First-principles data

1. barium beryllium arsenide Ba$_{2}$BeAs$_{2}$ (No. 72): r²SCAN+rVV10 44 component of the elastic stiffness tensor in Voigt notation 13.6 GPa, 55 component of the elastic stiffness tensor in Voigt notation 21.0 GPa, 66 component of the elastic stiffness tensor in Voigt notation 17.8 GPa
2. CaAu11Sn (C2/m): r²SCAN average Bader volume per Ca atom 14.5 Å^3, average Bader volume per Au atom 20.3 Å^3, average Bader volume per Sn atom 16.6 Å^3
3. LiO$_{6}$SbTe (No. 163): r²SCAN shear modulus 34 GPa, Young's modulus 87 GPa
4. barium gallium telluride Ba$_{2}$GaTe (No. 63): r²SCAN+rVV10 density of states at the Fermi level 0.073 per eV per atom
5. Mn-Fe-Ga compound MnFeGa (No. 62): r²SCAN minimum Fe–Ga interatomic distance 2.48 Å, minimum Mn–Ga interatomic distance 2.54 Å
6. ClO$_{3}$SeYb (No. 62), 300 K: r²SCAN phonon thermal conductivity (κ$_{ph}$) 1.8 W/(m·K), lattice thermal conductivity without isotope scattering 1.8 W/(m·K), κ$_{L}$ at 100 nm grain size 1.5 W/(m·K), lattice component of thermal diffusivity 0.94 mm²/s, isochoric volumetric heat capacity 1.87 MJ/(m³ K), heat-capacity-weighted mean anharmonic linewidth relative to frequency (%) 3.6
7. rhombohedral Sb: vdW-DF-C09 DOS near E$_{F}$ (about ±0.4 eV) 0.193 states/eV per atom
8. ScTiCo (P4/nmm): r²SCAN interband contribution to ε$_{2}$ at 0.5 eV 51, interband contribution to ε$_{2}$ at 0.75 eV 18, interband contribution to ε$_{2}$ at 1 eV 18, interband contribution to ε$_{2}$ at 1.25 eV 22, interband contribution to ε$_{2}$ at 1.5 eV 29, interband contribution to ε$_{2}$ at 2 eV 17
9. rhodium tin phosphide Rh$_{2}$SnP (No. 59): r²SCAN average Bader volume per Rh atom 16.4 Å^3, average Bader volume per Sn atom 19.4 Å^3, average Bader volume per P atom 13.4 Å^3
10. mercury cadmium oxide HgCd$_{2}$O$_{3}$ (No. 166), valence-band holes: r²SCAN with spin–orbit coupling (remark: The undoped crystal's own electrons and holes change the coefficient by 10 μV/K or more up to 10¹⁹ per cm³ at 600 K and up to 10²⁰ at 900 K, and the second set's often at heavier doping and lower temperature too. Those values, of which some even have their sign reversed, hang on the gap, and on giving electrons and holes the same relaxation time. r2SCAN usually makes a gap too narrow. HSE06 gives these bands a gap of 1.35 eV) Seebeck coefficient α for a doping density of 1e+18/cm³ at 600 K -27 μV K⁻¹, Seebeck coefficient α for a doping density of 1e+19/cm³ at 600 K 539 μV K⁻¹, Seebeck coefficient α for a doping density of 1e+20/cm³ at 600 K 398 μV K⁻¹, Seebeck coefficient α for a doping density of 1e+21/cm³ at 600 K 202 μV K⁻¹
11. Zr-Co-Ga compound Zr$_{4}$CoGa$_{12}$ (No. 229): r²SCAN reflectance dip wavelength 400 nm, reflectivity at the dip 50 %
12. lutetium zirconium manganese boride LuZrMnB$_{6}$ (No. 183): r²SCAN shear modulus 195 GPa, Young's modulus 442 GPa
13. ZnAs2 (P21/c), on the r2SCAN structure: r²SCAN with independent particles and HSE06's gap, where absorption reaches 1 per μm theoretical optical bandgap 1.03 eV [lab value: band gap 0.92 eV]
14. Ca2AgAu4Ge3 (P-4m2): r²SCAN avg. Bader charge (Ca) 1.48 e, avg. Bader charge (Ag) -0.02 e, avg. Bader charge (Au) -0.81 e, avg. Bader charge (Ge) 0.10 e
15. SrAg2SiS4 (I222), Ag vacancy: r²SCAN with HSE06 band edges (remark: Its formation energy is below zero at every Fermi level, so either the crystal takes up this defect in bulk, or a competing phase that would limit it isn't listed) (0/1-) CTL above the VBM 0.04 eV, (0/1-) CTL below the CBM 1.67 eV
16. NiSbTe (No. 156): r²SCAN+rVV10 lowest zone-center optical phonon frequency (negative if imaginary) 99.77 cm-1
17. HfS2 (Fd-3m): GGA-PBEsol lowest zone-center optical phonon frequency (negative if imaginary) 49.91 cm-1, κ$_{l}$,avg (300 K) 4.750 W/(m·K), κ$_{l}$,avg (300 K, no isotope scattering) 4.767 W/(m·K)
18. potassium sodium cadmium sulfide KNaCdS$_{2}$ (No. 119): DFT-LDA bulk modulus 32 GPa
19. GaAlSb2 (P-4m2), holes: r²SCAN with spin–orbit coupling (remark: The undoped crystal's own electrons and holes change the coefficient by 10 μV/K or more up to 10¹⁸ per cm³ at 600 K and up to 10¹⁹ at 900 K, and the second set's often at heavier doping and lower temperature too. Those values hang on the gap, and on giving electrons and holes the same relaxation time. r2SCAN usually makes a gap too narrow. HSE06 gives these bands a gap of 0.86 eV) Seebeck coefficient α for a doping density of 1e+18/cm³ at 900 K 66 μV K⁻¹, Seebeck coefficient α for a doping density of 1e+19/cm³ at 900 K 359 μV K⁻¹, Seebeck coefficient α for a doping density of 1e+20/cm³ at 900 K 198 μV K⁻¹, Seebeck coefficient α for a doping density of 1e+21/cm³ at 900 K 82 μV K⁻¹
20. BaO₆RbTaTi (P3m1, No. 156): r²SCAN (remark: without LO-TO splitting) top zone-centre optical mode 859 cm-1
21. Pr-Sn compound Pr$_{5}$Sn$_{3}$ (No. 140): r²SCAN density of states at the Fermi level 0.78 per eV per atom
22. cesium rubidium indium chloride CsRb$_{2}$InCl$_{6}$ (No. 14): r²SCAN+rVV10 minimum In–Cl interatomic distance 2.51 Å, minimum Rb–Cl interatomic distance 3.21 Å, minimum Cs–Cl interatomic distance 3.32 Å
23. AgInTe0.5S1.5 (I-42d), random alloy: r²SCAN+rVV10 mean first-shell distance R for Ag–Te pairs 2.79 Å, mean first-shell distance R for Ag–S pairs 2.55 Å, mean first-shell distance R for In–Te pairs 2.76 Å, mean first-shell distance R for In–S pairs 2.49 Å
24. niobium chromium gallium nitride Nb$_{3}$CrGaN (No. 198): r²SCAN shear modulus 115 GPa, Young's modulus 290 GPa
25. rubidium gold chloride RbAuCl$_{4}$ (No. 15): r²SCAN+rVV10 root-mean-square displacement of Rb along one axis at 0 K 0.059 Å, root-mean-square displacement of Au along one axis at 0 K 0.041 Å, root-mean-square displacement of Cl along one axis at 0 K 0.066 Å
26. Cu$_{2}$O$_{3}$S$_{3}$Si$_{2}$ (No. 25): HSE06+D3(BJ) (remark: doubtful) highest phonon frequency at q = 0 for the cell used in the calculation 1014 cm-1
27. HfTi3Zn2 (P4mm): r²SCAN (remark: metallic, and in good metals electrons carry most of the heat) K/G 1.95, longitudinal wave speed c$_{L}$ 5.23 km/s, S-wave velocity V$_{S}$ 2.88 km/s, average elastic wave velocity v$_{m}$ 3.21 km/s, Θ$_{D}$ 372 K, theoretical minimum κ$_{L}$ 0.93 W/(m·K)
28. strontium calcium oxide SrCa$_{3}$O$_{4}$ (No. 221), electrons as charge carriers: r²SCAN with spin–orbit coupling Seebeck coefficient α for a doping density of 1e+18/cm³ at 300 K -531 μV K⁻¹, Seebeck coefficient α for a doping density of 1e+19/cm³ at 300 K -335 μV K⁻¹, Seebeck coefficient α for a doping density of 1e+20/cm³ at 300 K -153 μV K⁻¹, Seebeck coefficient α for a doping density of 1e+21/cm³ at 300 K -39 μV K⁻¹
29. scandium tungsten oxide Sc$_{2}$WO$_{6}$ (No. 150), 600 K: r²SCAN phonon thermal conductivity (κ$_{ph}$) 2.5 W/(m·K), lattice thermal conductivity without isotope scattering 2.5 W/(m·K), κ$_{L}$ at 100 nm grain size 2.1 W/(m·K), lattice component of thermal diffusivity 0.76 mm²/s, isochoric volumetric heat capacity 3.26 MJ/(m³ K), heat-capacity-weighted mean anharmonic linewidth relative to frequency (%) 6.0
30. HfTiBiAs (P-6m2): r²SCAN orbital-resolved DOS at E$_{F}$ for Hf 5d (eV⁻¹ per Hf atom) 0.39, orbital-resolved DOS at E$_{F}$ for Ti 3d (eV⁻¹ per Ti atom) 0.82, orbital-resolved DOS at E$_{F}$ for Bi 6s (eV⁻¹ per Bi atom) 0.006, orbital-resolved DOS at E$_{F}$ for Bi 6p (eV⁻¹ per Bi atom) 0.043, orbital-resolved DOS at E$_{F}$ for As 4s (eV⁻¹ per As atom) 0.001, orbital-resolved DOS at E$_{F}$ for As 4p (eV⁻¹ per As atom) 0.021
31. tantalum vanadium oxide TaVO$_{4}$ (No. 13): r²SCAN+U Néel transition temperature 20 K, T$_{MF}$ 55 K, Curie-Weiss temperature θ$_{CW}$ -47 K, energy span of the magnon dispersion 15 meV, maximum magnon velocity v$_{max}$ 5.3 km/s, spin-wave velocity along the slowest direction 1.6 km/s
32. sodium neptunium bromide NaNpBr$_{5}$ (No. 15): r²SCAN+rVV10 hull distance 48 meV/atom, E$_{coh}$ 3.54 eV/atom, mass density 4.66 g cm⁻³, formation energy E$_{f}$ calculated with spin–orbit coupling (SOC) -1.614 eV/atom